crystal, space group, system, observed, method, remark, net magnetic moment μ [Bohr magnetons per atom]
lanthanum chromium oxide (LaCr7O12), Im-3, -, -, r²SCAN, the magnetic order is undecided, 0.75
lanthanum lutetium iron oxide (LaLuFe2O6), R32, -, -, r²SCAN, -, 1.00
Ir2OS3, P2/m, -, -, r²SCAN+rVV10, the magnetic order is undecided, 0.03
CuNpI6, C2/m, -, -, r²SCAN+U+rVV10, -, 0.25
V3Li5O6F2, Pmma, -, -, r²SCAN+U, the magnetic order is undecided, 0.12
Y3NiZn intermetallic, Fmmm, -, -, r²SCAN, -, 0.00
ThFe2Ge2, I4/mmm, "(101) surface, 3.8 Å film", -, HSE03, -, 0.98
Ni5Ir4 intermetallic, I4/mmm, -, -, r²SCAN, -, 0.45
FeIr5In4 intermetallic, P4/mmm, -, -, r²SCAN, -, 0.00
Mn2Co3Al, Cmmm, -, -, r²SCAN, -, 1.35
CoIr intermetallic, C2/m, -, -, r²SCAN, -, 0.00
HfCs2Te3O12, R-3m, -, -, r²SCAN, -, 0.00
Fe3InSn2, P6/mmm, -, -, r²SCAN, -, 0.00
Zr2Rh, I4/mcm, -, -, r²SCAN, -, 0.00
calcium nickel hydride (CaNiH4), Cmcm, -, -, r²SCAN, -, 0.00
Ba2SrAg intermetallic, Cmcm, -, -, r²SCAN, -, 0.11
Mn2GeSe4, I-42m, -, -, HSE, not the ground state, 1.43
SiP, P63/mmc, -, -, r²SCAN+rVV10, -, 0.00
ZrLuCN, P4/mmm, -, -, r²SCAN, -, 0.00
NaCl-type DySe, -, -, -, PBEsol+SOC, -, 2.17
AgAu2Al6 intermetallic, P-3m1, -, -, r²SCAN, -, 0.00
manganese cobalt germanide (MnCo2Ge), Fm-3m, -, "saturation moment per atom = 1.28 μB (L21, spontaneous magnetisation at 4.2 or 5 K)", TASK, -, 1.30
strontium tungsten silicide (SrW5Si3), P4/nmm, -, -, r²SCAN, -, 0.00
HgCuK2SiAs3, Pm, -, -, r²SCAN+rVV10, -, 0.00
K3AgCu2Cl8, C2/m, -, -, r²SCAN+U+rVV10, -, 0.00
potassium nickel oxide (K2NiO2), -, "(110) slab, about 11 Å thick, with Fe for the outermost Ni", -, GGA-PBEsol, -, 0.60
B2 NiTi, Pm-3m, -, -, optB86b-vdW, -, 0.00
lithium manganese bismuth oxide (LiMnBiO), Pmma, -, -, BEEF-vdW, -, 0.00
PtPd3Mn4 intermetallic, I4/mmm, -3.6% uniaxial strain along [100], -, HSE, -, 0.00
Ru2CuZn9 intermetallic, P4/mmm, -, -, r²SCAN, -, 0.00
W2Mo8Cr intermetallic, C2/m, -, -, r²SCAN, -, 0.00
TiNi3Pt4, I4/mmm, -, -, r²SCAN, -, 0.36